Simulation summary

Formula  Symmetry  Method  Result
NaInSe2  I-42d, #122  r2SCAN+rVV10  net magnetic moment 0.0 μB per atom
LaGd2Mg3Pd2Au  Amm2, #38  r²SCAN  nearest neighbours (Mg–Au) 2.73 Å; nearest neighbours (Mg–Pd) 2.87 Å; nearest neighbours (Gd–Pd) 3.07 Å; nearest neighbours (La–Pd) 3.08 Å
Zn2SiO5  Imm2, #44  r2SCAN shifted to the HSE06 gap  refractive index at 589 nm (along a) 1.68; refractive index at 589 nm (along b) 1.60; refractive index at 589 nm (along c) 1.62
RaHg4F12  Im-3m  r²SCAN  plasma frequency 2.66 eV; rms Fermi velocity 4.31 ×10⁵ m/s; resistivity times mean free path 30.3 ×10⁻¹⁶ Ω m²